{"compound": "orthorhombic BaAu2P4(111) deposited on orthorhombic Sb2S3(100)", "method": "r2SCAN+rVV10", "shortest distance across [Å]": 2.35}
{"compound": "Cmcm Nb2B3(010) on R-3m NaYS2(0001)", "method": "r2SCAN+rVV10", "shortest distance across [Å]": 2.63, "interface dipole [eV]": 3.41}